Calculated properties

Compound	Symmetry	Theory	Remark	Result
Ca2MgN2	I4/mmm, #139	r²SCAN	-	unit cell volume (10 atoms) 169.2 Å³; volume per atom 16.92 Å³
Ge2ZrTiO8	Imm2, #44	HSE	-	unit cell volume (24 atoms) 250.2 Å³
RbCd4P2Bi	R-3m, #166	GGA-PBEsol	-	unit cell volume (hexagonal axes, Z = 3) 655.8 Å³; volume per atom 27.33 Å³
Sc2Sn3N4	P3m1, #156	r2SCAN+rVV10	-	unit cell volume 135.6 Å³; number of atoms in the cell 9; volume per atom 15.07 Å³
Sc5SiSe4	I4/m, #87	PET-OMAD-S (machine-learned potential)	-	cell volume V (20 atoms) 394.2 Å³; volume per atom 19.71 Å³
ordered PtS1.5Te0.5	C2/m, #12	rev-vdW-DF2	-	cell volume V 506.3 Å³; number of atoms in the cell 24
CrSiS3	R-3, #148	r2SCAN+rVV10	-	cell volume V (hexagonal axes, 30 atoms) 567.0 Å³
Cu3MgS8	P21, #4	r²SCAN	-	unit cell volume 408.0 Å³; number of atoms in the cell 24
Cu	Fm-3m	LDA	-	unit cell volume 43.59 Å³; number of atoms in the cell 4; volume per atom 10.90 Å³
Ba4Al4SnSi3	P-6m2	r2SCAN+rVV10	-	cell volume V (12 atoms) 344.6 Å³
Al3B2P4As	Cm, #8	r2SCAN+D3(BJ)	-	unit cell volume (Z = 2) 336.7 Å³
K6MgSi8	R-3c, #167	r²SCAN	-	volume of the unit cell (hexagonal axes, Z = 6) 2918 Å³; volume per atom 32.42 Å³
CuZnAlSe3	Cm	AM05	-	unit cell volume (Z = 2) 268.5 Å³
Sr2ZrTiO6	P4/mmm, #123	LDA	-	volume of the conventional unit cell 126.5 Å³; number of formula units Z 1; volume per atom 12.65 Å³
Be3Ga	P-6m2, #187	GGA-PBEsol	-	unit-cell volume (4 atoms) 43.86 Å³
HfZrSe4	I-4m2, #119	PET-OMat-S (machine-learned potential)	-	cell volume 325.6 Å³; number of formula units Z 2; volume per atom 27.13 Å³
TaSi	Cmcm, #63	r²SCAN	-	unit cell volume 121.0 Å³; number of atoms in the cell 8
Ba2SrSeO6	Fm-3m	LDA	-	volume of the conventional unit cell (40 atoms) 561.3 Å³
PtS2	P-3m1	optB88-vdW	doubtful: it relaxed to a cell whose proportions differ from the given one's by over 8%	cell volume 57.55 Å³; number of atoms in the cell 3
Sc4PdTe	Pnma	r²SCAN	-	cell volume V 525.6 Å³; number of formula units Z 4
CuNiInF6	P-31c, #163	r2SCAN+U	-	conventional cell volume 227.9 Å³; number of formula units Z 2
Cs2Se	P63/mmc, #194	rVV10	-	unit cell volume (Z = 2) 245.7 Å³
InAl2As3	Cm, #8	r²SCAN	-	cell volume V (Z = 2) 294.4 Å³; volume per atom 24.53 Å³
Zr4N3	C2/m, #12	r²SCAN	-	cell volume (14 atoms) 194.0 Å³; volume per atom 13.86 Å³
AlB3NAs3	Pm, #6	GFN1-xTB (tight binding)	-	volume of the conventional unit cell (8 atoms) 107.4 Å³
HfZrMn2Si2	P-62m, #189	SevenNet-l3i5 (machine-learned potential)	-	unit cell volume 274.5 Å³; number of formula units Z 3
YRu2Ga2B	P4/mmm, #123	LDA	-	unit cell volume (6 atoms) 90.16 Å³
Ag2CdGeTe2Se2	C2, #5	HSE	-	unit cell volume (Z = 2) 470.4 Å³; volume per atom 29.40 Å³
CaAgAsO4	Cmcm, #63	r²SCAN	-	unit cell volume 388.1 Å³; number of atoms in the cell 28
L10 PtZn	P4/mmm	GGA-PBE	-	volume of the conventional unit cell (Z = 1) 29.24 Å³
Cu2SnCl6	R3, #146	rVV10	-	volume of the unit cell (hexagonal axes, 27 atoms) 635.9 Å³
CSi5	C2/m, #12	PET-OMat-S (machine-learned potential)	-	unit cell volume 398.1 Å³; number of atoms in the cell 24; volume per atom 16.59 Å³